Calculated properties

| Compound | Symmetry | System | Theory | Remark | Sommerfeld constant [mJ/(mol K²)] |
|---|---|---|---|---|---|
| Ba3Cu2O5 | Immm | - | PBEsol+DMFT | - | 6.09 |
| Fe3CuO | Pm-3m | - | PBEsol+DMFT | - | 213.50 |
| TaFe | Pm-3m | (110) face, slab thickness = 8.6 Å | PBEsol+DMFT | - | 6.554 |
| Hf2Ti2P | P-3m1 | - | PBEsol+DMFT | - | 12.065 |
| Mo2V2C3 | R3m | P = 8 GPa | PBEsol+DMFT | - | 11.228 |
| La2CoIrGe2 | P-4m2 | - | PBEsol+DMFT | - | 22.272 |
| TiGe | P213 | - | PBEsol+DMFT | - | 5.822 |
| RuPt3 | P4/mmm | (110) face, slab thickness = 3.9 Å | PBEsol+DMFT | doubtful: the k-mesh, or the interpolation on it, may be too coarse | 9.692 |
| Ni3CN | Cmcm | - | PBEsol+DMFT | - | 6.690 |
| TaVGe | Imma | -2.4% uniaxial strain along [100] | PBEsol+DMFT | - | 6.423 |
| TiWAl | I4mm | - | PBEsol+DMFT | - | 8.811 |
| Pd3Sn | P63/mmc | at the lattice parameters of Ag3Sn | PBEsol+DMFT | - | 3.720 |
| HfV2N | P4/nmm | - | PBEsol+DMFT | - | 10.572 |
| Ta2TiFe3Co3Si3 | Imm2 | - | PBEsol+DMFT | - | 81.67 |
| V4GaAlN2 | P-6m2 | - | PBEsol+DMFT | - | 16.936 |
| D019 Ti3Sn | P63/mmc | - | PBEsol+DMFT | - | 14.956 |